Calculations on BaLiN₃Np (Cmcm) with r²SCAN yield a zz component of the Li electric-field-gradient tensor in its principal axis system of 0.115 ×10²¹ V/m², a quadrupole asymmetry parameter for lithium of 0.30, a Li NQCC (absolute value) of 0.111 MHz, a highest ν_NQR(Li) of 0.056 MHz, a zz component of the Ba electric-field-gradient tensor in its principal axis system of 18.1 ×10²¹ V/m² and a quadrupole asymmetry parameter for barium of 0.16.
Calculations on Ga₂SeSi (I4̄2d) with AMSET without the carriers' screening of phonons (r2SCAN's bands fitted to HSE06's, with spin-orbit coupling) yield a ratio of POP to total scattering rate for holes in the pristine crystal at T = 600 K of 88 %, a ratio of the maximum p-type power factor along the best axis to the worst-axis power factor at the same carrier concentration (AMSET, 600 K) of 1.0, a peak thermoelectric power factor (PF) for holes along the most favorable axis calculated with AMSET at 600 K of 47.8 μW/(cm K²), an AMSET-predicted p-type electrical conductivity at a carrier density of 10¹⁹ cm⁻³ and T = 600 K of 53 S/cm and an AMSET carrier mobility at a p-type doping level of 10¹⁹ cm⁻³ and T = 600 K of 33 cm²/(V s).
With r²SCAN, we obtain for AsGe₃La₂Pd₄ (P4mm) a La 5d contribution to N(EF) in states per eV per La atom of 0.62, a La 4f contribution to N(EF) in states per eV per La atom of 0.086, a Pd 4d contribution to N(EF) in states per eV per Pd atom of 0.30, a Ge 4s contribution to N(EF) in states per eV per Ge atom of 0.050, a Ge 4p contribution to N(EF) in states per eV per Ge atom of 0.37 and an As 4s contribution to N(EF) in states per eV per As atom of 0.036.
With r²SCAN, we obtain for Ca₄In₃Sn (P4/mmm) a width of the photon-energy range with hyperbolic dispersion of 0.00 eV and an average imaginary part of the interband relative permittivity (800–2500 nm) of 22.
Calculations on CaHfNaNbO₆ (F4̄3m) with r²SCAN yield a volume per atom of 12.9 Å³ per atom.
With r2SCAN+rVV10, we obtain for Ba₂SiS₄ (barium thiosilicate) (P2₁/m) a volume per atom of 26.6 Å³ per atom.
With r2SCAN+rVV10, we obtain for Cl₆CsInSn (P312) a me* of 1.40 m₀.
With HSE06, we obtain for Ir₂PbSc (Fm3̄m) a net magnetization of 0.26 μB/atom.
With r²SCAN, we obtain for the (010) face of B₁₄CaMg (Imma) (top layer CaMg, then B and, on the other side, top layer B, then B and 3 B) a mean surface energy γ of 2.04 J/m², an occupied surface-state level above the bulk VBM of 0.40 eV and an azimuthally averaged mean surface stress (tensile > 0) of 0.7 N/m.
With r2SCAN+rVV10, we obtain for BaCoGa (P4/nmm) a n(Ba 5p) per atom summed over filled states of 6.0, a band center ε_5p − E_VBM of occupied Ba states of -13.96 eV, a n(Co 3d) per atom summed over filled states of 7.9, a band center ε_3d − E_VBM of occupied Co states of -1.99 eV, a n(Ga 4s) per atom summed over filled states of 1.5 and a band center ε_4s − E_VBM of occupied Ga states of -6.32 eV.
With HSE06+BSE, we obtain for C₆FeGe₂N₆ (P3̄) (remark: doubtful: the cell's symmetry or starting geometry may have kept it from a lower structure) an optical gap (lowest bright exciton) of 4.279 eV and an index of refraction at 589 nm (excitons included) of 2.089.
Calculations on GeMg₂RhSi (C2/m) with r²SCAN yield a 46 component of the elastic stiffness tensor in Voigt notation of 0.4 GPa.
With HSE06, we obtain for CdMgSSe (I4₁md) a volume per atom of 20.4 Å³ per atom.
Calculations on IrSnTe (P2₁/c) with QSGW with the vertex yield a QP energy gap at the vertex-corrected QSGW level of 0.25 eV and a smallest direct gap in vertex-corrected quasiparticle self-consistent GW of 0.62 eV.
Calculations on GeNiO₄Zn (P4₁22) with r2SCAN+U yield a volume per atom of 10.2 Å³ per atom.
Calculations on NH4ScAs2O7 (P21/c) with r2SCAN shifted to the HSE06 gap yield a direct absorption onset at α = 1 μm⁻¹ of 6.45 eV, a computed absorption edge offset above Eg of 0.56 eV, a direct absorption onset at α = 10 μm⁻¹ of 6.82 eV, an α_dir(589 nm) of 0.00 per μm and a theoretical maximum power conversion efficiency of a 0.5 μm thick solar cell from direct absorption of 0.0 %.